First-principles data

1. 1T-SnSeS: r²SCAN+rVV10 volume 24.7 Å³ per atom
2. ilmenite-type ZnTiO3 (0001) [R-3, no. 148]: r²SCAN+U E_vac − E_VBM 6.57 eV
3. HfTa3 [Fm-3m, no. 225]: r²SCAN+rVV10 ΔEf 0.11 eV per atom
4. FePdNi [Imm2, no. 44]: LDA theoretical band gap 0.00 eV
5. C12H18BaN8O10 [C2, no. 5]: r²SCAN and r²SCAN+rVV10 highest longitudinal-optic (LO) polar mode frequency 3498 cm^-1
6. Y6Ir2O [P21/c, no. 14]: r2SCAN volume 23.6 Å³ per atom
7. CaMo2O7 [P21], electrons: HSE06 + spin-orbit coupling (remark: The electrons are so heavy that they may hop rather than move in bands, which the calculation assumes) maximum S²σ/τ at 300 K 4.0 ×10¹⁰ W/(m K² s), maximum S²σ/τ at 600 K 3.8 ×10¹⁰ W/(m K² s), maximum S²σ/τ at 900 K 3.3 ×10¹⁰ W/(m K² s)
8. TiSi [Cmmm, no. 65]: v2-sregTM N(E) within ~0.2 eV of EF 0.541 states/eV per atom, average vF 4.362 10⁵ m/s
9. SrCuIn4 [Cmcm, no. 63]: r2SCAN average partial charge on strontium by Bader partitioning 1.33 e, average partial charge on copper by Bader partitioning -0.52 e, average partial charge on indium by Bader partitioning -0.20 e
10. CaAu8Zn4 [I4/mmm, no. 139]: r2SCAN N_3d(EF) of Ca in states/(eV·Ca atom) 0.25, N_5d(EF) of Au in states/(eV·Au atom) 0.063, N_3d(EF) of Zn in states/(eV·Zn atom) 0.006
11. K3Ca2SbO6 [C2/m]: r2SCAN electron effective mass along [100] 0.44 m0, b-axis electron effective mass 0.47 m0, effective mass of electrons along the ab-plane normal 0.49 m0
12. I-42d AgInS2(110) on I-42d CuGaSe2(110): r²SCAN+rVV10 (remark: not checked against measurements) valence-band edge of AgInS2 above that of CuGaSe2 -0.76 eV, conduction-band edge of AgInS2 above that of CuGaSe2 -0.54 eV
13. YFeSi (001) [P4/nmm, no. 129], Y-terminated, with Si beneath: r2SCAN out-of-plane displacement of outer yttrium atoms (positive away from the slab centre) -0.06 Å
14. wurtzite AlP, (0001)-plane biaxial strain: -0.75%: CHGNet 0.3.0 (machine-learned potential) strain energy Es 0.215 meV/atom, average of the two in-plane principal stresses (tension taken as positive) -0.157 GPa
15. ordered Ba0.5Sr0.5ZrO3 [I-42m, no. 121]: evGW0@r²SCAN theoretical band gap 5.43 eV
16. Mn6FeCo5 [Immm, no. 71]: r²SCAN+DMFT at 600 K with a fixed double counting daylight transmittance of a 10 nm film of the metal from dynamical mean-field theory 18 %, PM-phase bandgap Eg in the DMFT calculation of optical spectra 0.0 eV, DMFT optical conductivity integrated up to 0.5 eV, normalized to the band-structure value 41 %, DMFT-calculated linear absorption coefficient for 5000 nm light 30.4 per μm, DMFT reflectance at 5000 nm 85 %, solar-weighted absorptance of a smooth, flat surface from dynamical mean-field theory 31.2 %
17. CuHfNS [R-3m, no. 166]: r2SCAN band gap pressure coefficient 20.1 meV/GPa, theoretical band gap volume deformation potential -3.07 eV, theoretical V(∂Eg^dir/∂V) -4.49 eV, bulk modulus of elasticity 153 GPa
18. TiVTc2 [Fm-3m, no. 225]: r2SCAN net magnetic moment μ 0.00 μB per atom
19. Y2HfS5 [Pnma, no. 62]: r2SCAN conduction band edge slope dE_c/dT at 300 K with fixed lattice parameters -0.14 meV/K, zero-point renormalization of the conduction band minimum at fixed lattice parameters -46 meV, CBM renormalization at 300 K without thermal expansion -71 meV
20. Co2AgAl4 [R-3m, no. 166], in the ferromagnetic phase: r²SCAN-L net magnetic moment μ 0.20 μB per atom
21. C11H10N2O5S [P-1, no. 2]: r²SCAN+rVV10 ΔEf -0.28 eV per atom
22. Na4CdAs2 [R-3m, no. 166], Sn_As, substitution level 1/14: HSE06 (remark: doubtful) theoretical maximum bandgap in the neighbourhood of the Fermi energy 0.567 eV, theoretical energy gap between occupied and unoccupied states 0.567 eV
23. CaO3 [Aea2, no. 41], (001)-plane biaxial strain: +1.5%, cell clamped out of plane: LDA strain energy Es 3.352 meV/atom, average of the two in-plane principal stresses (tension taken as positive) 3.035 GPa
24. Sc3Rh4Al [R-3m, no. 166]: r2SCAN principal EFG component Vzz at the Al site -0.16 ×10²¹ V/m², η of the EFG at Al 0.00, Al quadrupolar coupling constant CQ (absolute value) 0.550 MHz, highest Al NQR frequency 0.165 MHz
25. diaspore (AlO(OH)), V_Al^{×}, in the aluminum-rich limit: r2SCAN ΔEf 12.74 eV
26. NbO2F [Ima2, no. 46], mobile holes (h⁺): HSE06 + spin-orbit coupling maximum S²σ/τ at 300 K 25 ×10¹⁰ W/(m K² s), maximum S²σ/τ at 600 K 48 ×10¹⁰ W/(m K² s), maximum S²σ/τ at 900 K 60 ×10¹⁰ W/(m K² s)
27. UIr3B2 [P6/mmm, no. 191], +1% uniaxial strain parallel to [0001]: PBEsol+SOC N(E) within ~0.2 eV of EF 1.003 states/eV per atom, largest local magnetic moment (spin contribution) 1.545 μB, maximum absolute site-resolved orbital moment m_orb 1.560 μB
28. NaIn3S5 [Pbam, no. 55]: r2SCAN b-axis electron effective mass 0.21 m0, electron effective mass along [100] 0.22 m0, effective mass of electrons along the crystallographic c axis 0.26 m0
29. ZrFeCoSi2 [I-4m2, no. 119]: r2SCAN N_4d(EF) of Zr in states/(eV·Zr atom) 0.69, N_3d(EF) of Fe in states/(eV·Fe atom) 0.87, N_3d(EF) of Co in states/(eV·Co atom) 0.53, N_3p(EF) of Si in states/(eV·Si atom) 0.10
30. I4/mmm Ca4P2O(001) on R3m Ga3PO7(11-20): r²SCAN+rVV10 interface separation energy 2.66 J m-2, closest atomic contact across the interface 2.20 Å
31. Bi2Sn2Te2Se3 [P-3m1]: HSE06+D3 volume 28.6 Å³ per atom
32. LaAl3Te6 [P6422, no. 181]: r²SCAN+rVV10 volume 33.5 Å³ per atom